First-principles data

Ni2HfO5 (R32) was studied in r²SCAN+U, where its G equals 21 GPa and its elastic modulus (E) equals 59 GPa.
Sr2BiIrO6 (R-3) was studied in r²SCAN, where its heat of formation equals -1.89 eV per atom.
Within r²SCAN+U+rVV10, Pb2CuCl6 (P21/c) is found to have a Curie temperature T_C of 0.84 K, a mean-field estimate of the ordering temperature of 1.2 K, a Θ_CW of 1.2 K, a bandwidth of spin-wave excitations of 1.5 meV, a stiffness constant D in the magnon dispersion E = Dq² of 3.5 meV Å² and an A_ex of 0.01 pJ/m.
Within r²SCAN, Zr5In2N3 (R-3m) (on the lattice of Ti5In2N3) is found to have a computed VBM–CBM gap of 0.00 eV.
Within HSE, SrW2O6 (C2/m) (-0.5% biaxial strain in the (001) plane) is found to have a wavenumber of the lowest-lying optical phonon at the Brillouin zone centre (negative if imaginary) of 110.6 cm-1.
Within r²SCAN, a (11-20) slab of LuCuO2 (P63/mmc) (outermost layer LuCuO2, subsurface LuCuO2, from the bulk band edges) is found to have a surface electron affinity χ of 1.58 eV.
InCrO4Cl (C2/m) was studied in r²SCAN, where its magnitude of C_Q(Cr) equals 2.03 MHz, its highest Cr NQR frequency equals 1.12 MHz, its electric field gradient (EFG) V_zz at chlorine nuclei equals -12.5 ×10²¹ V/m², its η of the EFG at Cl equals 0.61, its magnitude of C_Q(Cl) equals 24.8 MHz and its highest Cl NQR frequency equals 13.1 MHz.
Within r²SCAN+rVV10, a CoSi2(110)/Bi2SiO5(100) stack is found to have a shortest interfacial contact distance of 1.65 angstrom.
K2LiAlP2 (Ibam) was studied in r²SCAN, where its c-axis hole mass m_h,c equals 1.0 m_0, its hole eff. mass (a direction) equals 1.3 m_0 and its m_h* along b equals 32 m_0.
Within HSE06 with spin–orbit coupling, holes in BaTe2F10 (C2/c) is found to have a thermopower at 900 K for a doping level of 1e+18 cm⁻³ of 814 μV K⁻¹, a thermopower at 900 K for a doping level of 1e+19 cm⁻³ of 615 μV K⁻¹, a thermopower at 900 K for a doping level of 1e+20 cm⁻³ of 417 μV K⁻¹ and a thermopower at 900 K for a doping level of 1e+21 cm⁻³ of 217 μV K⁻¹.
The 121Sb nuclear gamma resonance (NGR) spectrum of BaRhBiSb (P4/nmm) was studied in r²SCAN+rVV10, where its Sb isomer shift relative to InSb equals 1.06 mm/s, its nuclear quadrupole coupling constant of antimony equals 1.00 mm/s, its electric field gradient (EFG) V_zz at antimony nuclei equals -2.27 ×10²¹ V/m² and its η of the EFG at Sb equals 0.00.
Within r²SCAN, Y4CGa2 (I4/mmm) is found to have a mean atomic volume of 24.1 Å³/atom.
Within HSE, Ga_{In}–C_{O} in bixbyite In2O3 (remark: the host may rearrange around C_O(+4)) is found to have a binding energy E_b (C_{O}[4+] + Ga_{In}[0] -> (C_{O}-Ga_{In})[4+], positive if bound) of 1.09 eV and a binding energy E_b (C_{O}[4+] + Ga_{In}[0] + e⁻ -> (C_{O}-Ga_{In})[3+], positive if bound) of 1.54 eV.
Within r²SCAN+rVV10, half-Heusler CePdBi is found to have a nearest-neighbour Ce–Pd distance of 2.96 angstrom and a nearest-neighbour Pd–Bi distance of 2.96 angstrom.
Zr6RuCl15 (Im-3m) was studied in r²SCAN+rVV10, where its mean atomic volume equals 24.7 Å³/atom.
AlBr3 (P21/c) was studied in r²SCAN+rVV10 shifted to the HSE06 gap, where its n(589 nm) at 20° from c equals 1.79, its refractive index at 589 nm in a direction 27° from the a axis equals 1.83 and its index of refraction along b at a wavelength of 589 nm equals 1.83.